Compound; Symmetry; Theory; Resistivity times mean free path along worst axis [×10⁻¹⁶ Ω m²]
BaPdAgSn₂; I4̄m2; r²SCAN; 16.5